r²SCAN+U gives triclinic barium cobalt niobium oxide Ba₆Co₅NbO₁₇ [P1] a cell volume of 401.1 Å³ and a number of atoms in the cell of 29.
PBE predicts that orthorhombic cesium gold oxide CsAuO [Cmcm] has a cell volume of 394.1 Å³ and a number of formula units Z of 4.
PBEsol gives rhombohedral Zn₂SbV₃O₈ [R-3m] (remark: not the ground state) a cell volume (hexagonal axes, 42 atoms) of 468.6 Å³.
PBEsol predicts that cubic LiAg₂Cd intermetallic [Fm-3m] has a cell volume (Z = 4) of 270.6 Å³.
PBEsol predicts that cubic BaPdAl intermetallic [P2₁3] has a cell volume (12 atoms) of 320.9 Å³ and a volume per atom of 26.74 Å³.
r2SCAN predicts that cubic Ca₂Hg₃In₃ intermetallic [Im-3m] has a cell volume (32 atoms) of 805.8 Å³.
HSE06+D3 predicts that rhombohedral B₅AsP₄ [R3m] has a cell volume (hexagonal axes) of 349.2 Å³, a number of atoms in the cell of 30 and a volume per atom of 11.64 Å³.
PBE predicts that hexagonal lanthanum aluminum phosphide LaAl₂P [P6₂22] has a cell volume of 264.8 Å³ and a number of atoms in the cell of 12.
MACE-MPA-0 (machine-learned potential) gives monoclinic niobium tungsten silicide NbWSi₄ [C2/m] a cell volume of 168.0 Å³ and a number of formula units Z of 2.
PBEsol predicts that orthorhombic titanium niobium oxide TiNbO₄ [Cmmm] has a cell volume (12 atoms) of 132.2 Å³.
PBEsol predicts that cubic barium zirconium tin oxide Ba₂ZrSnO₆ [Fm-3m] has a cell volume (40 atoms) of 571.1 Å³.
PBEsol predicts that Co2Pd2Pt [I4mm] has a cell volume (Z = 2) of 130.9 Å³.
PBE+U gives orthorhombic thallium nickel fluoride Tl₂NiF₅ [Cmcm] a cell volume of 527.0 Å³ and a number of formula units Z of 4.
r²SCAN+rVV10 gives Y3SnB [Pm-3m] a cell volume of 125.3 Å³ and a number of atoms in the cell of 5.
PBEsol gives monoclinic zinc nickel vanadium oxide Zn₅NiV₄O₁₆ [C2/m] a cell volume (52 atoms) of 566.4 Å³ and a volume per atom of 10.89 Å³.
MACE-MPA-0 (machine-learned potential) predicts that AgCu6In5 [P3m1] has a cell volume of 221.5 Å³ and a number of formula units Z of 1.
PBE gives pyrochlore Lu₂Zr₂O₇ [Fd-3m] a cell volume of 1131 Å³ and a number of atoms in the cell of 88.
LDA predicts that monoclinic hafnium niobium tungsten carbide Hf₂NbWC₄ [C2/m] has a cell volume of 177.8 Å³ and a number of atoms in the cell of 16.
PBEsol gives tetragonal Mo₂Au intermetallic [I4/mmm] a cell volume (6 atoms) of 94.57 Å³ and a volume per atom of 15.76 Å³.
HSE06 predicts that monoclinic cesium lithium hafnium oxide Cs₂Li₂HfO₄ [C2/m] has a cell volume (Z = 4) of 697.0 Å³ and a volume per atom of 19.36 Å³.
PBEsol predicts that orthorhombic scandium nickel telluride Sc₇Ni₂Te₂ [Imm2] has a cell volume (Z = 2) of 457.2 Å³.
HSE06+D3 gives orthorhombic SbSeI [Pnma] a cell volume of 353.9 Å³ and a number of formula units Z of 4.
MACE-MPA-0 (machine-learned potential) predicts that tetragonal Hf₅CN₄ [I4/m] has a cell volume of 235.0 Å³ and a number of formula units Z of 2.
LDA predicts that trigonal osmium fluoride OsF₆ [P-31m] has a cell volume of 78.79 Å³, a number of formula units Z of 1 and a volume per atom of 11.26 Å³.
PET-OMat-S (machine-learned potential) predicts that bixbyite Ga₂O₃ has a cell volume of 834.6 Å³ and a number of atoms in the cell of 80.
HSE06 gives monoclinic PbSi₂Ge₂ [Cm] a cell volume (20 atoms) of 491.2 Å³.
r2SCAN predicts that monoclinic NaAlSeS [C2/c] has a cell volume of 1489 Å³, a number of formula units Z of 16 and a volume per atom of 23.27 Å³.
LDA predicts that cubic VFe₂In intermetallic [Fm-3m] has a cell volume of 197.8 Å³ and a number of atoms in the cell of 16.
PBEsol gives cubic LiPdIn₂ intermetallic [Fm-3m] a cell volume of 275.4 Å³ and a number of atoms in the cell of 16.
r2SCAN gives monoclinic SnGe₄Se₅ [C2/m] a cell volume of 465.6 Å³ and a number of formula units Z of 2.
PET-OMat-S (machine-learned potential) gives monoclinic NiBi₂ intermetallic [C2/m] a cell volume (Z = 4) of 290.8 Å³.
PET-MAD-S 1.6 (machine-learned potential) predicts that hexagonal Ga₄P₃N [P6₃mc] has a cell volume (Z = 2) of 283.2 Å³ and a volume per atom of 17.70 Å³.